Simulation summary

perturbation theory (r²SCAN) predicts that AuCuSiTe$_{4}$Zn (I$\bar{4}$, #82) (temperature: 600, bands: hse06, carriers: holes, doping: 19) has an ε$_{∞}$ (AMSET input) of 12.3.